Simulation summary

formula	symmetry	system	method	remark	result
SrAs	P$\bar{6}$2m, hexagonal	$\mathrm{Se_{As}}$ defect, 4h site at (1/3, 2/3, 0.21), under growth conditions most favorable to the defect	r²SCAN+rVV10 with HSE06 band edges	further charges may be stable	formation energy at the VBM for charge state +1 1.14 eV; formation energy at the VBM for charge state 0 0.91 eV; formation energy at the VBM for charge state -1 1.14 eV
Ti$_2$V$_2$Al	I4/mmm, tetragonal	-	r²SCAN	-	main component V$_{zz}$ of the EFG tensor at Ti 0.94 ×10²¹ V/m²; EFG asymmetry parameter η at the Ti site 0.35; magnitude of C$_Q$(Ti) 5.60 MHz; maximum titanium nuclear quadrupole resonance (NQR) frequency 1.18 MHz; main component V$_{zz}$ of the EFG tensor at V 1.82 ×10²¹ V/m²; EFG asymmetry parameter η at the V site 0.27
VRh2Zn	Fm-3m	-	r²SCAN	-	site-resolved magnetic moment (Rh) 0.11 Bohr magnetons
TlMnVF6	C2	-	r²SCAN+U	-	electron effective mass m$_n$* (density of states) 12 mₑ; effective density of states at the conduction band edge at 300 K 1e+21 per cm³; CB1–CB2 separation within the CBM spin channel 1.70 eV; ΔE from CBM to opposite-spin CBM 1.30 eV; effective hole mass 15 mₑ; m*$_{DOS}$,h 8.5 mₑ
cobalt disilicide (110) on top of sodium tetrafluoroaluminate (010), fit 2	-	-	r²SCAN+rVV10	-	closest atomic contact across the interface 2.94 Å; interface dipole 0.497 eV
Mn2NiCuSb2	R3m	-	r²SCAN	-	log-log slope of magnetic moment versus volume 0.14; K 100 GPa
RbEu(SeO$_4$)$_2$	C2/m, monoclinic	-	r²SCAN	-	electron effective mass m$_n$* (density of states) 9.4 mₑ; effective density of states at the conduction band edge at 300 K 7.2e+20 per cm³; CB1–CB2 separation within the CBM spin channel 3.79 eV; ΔE from CBM to opposite-spin CBM 3.84 eV; effective hole mass 11 mₑ; m*$_{DOS}$,h 6.4 mₑ
Sc$_6$Ru$_7$Ga$_{16}$	Fm$\bar{3}$m, cubic	-	r²SCAN	-	elastic tensor component C$_{11}$ 172 GPa; elastic tensor component C$_{12}$ 112 GPa; elastic tensor component C$_{44}$ 98.0 GPa